{"formula": "Cl6KNiY", "sg": "P312", "xc": "LDA", "remark": "another spin order may be lower", "total magnetic moment per formula unit [μB]": 2.00}
{"formula": "O8Sr2Ti3", "sg": "C2/m", "xc": "HSE06", "magnetic moment [μB/formula unit]": 0.00}
{"formula": "FeMgO2", "sg": "C2/m", "xc": "LDA", "remark": "not the ground state", "total magnetic moment [μB/formula unit]": 0.00}
{"formula": "SnGeS3", "sg": "P21/m", "xc": "r2SCAN+rVV10", "total magnetic moment [μB/formula unit]": 0.00}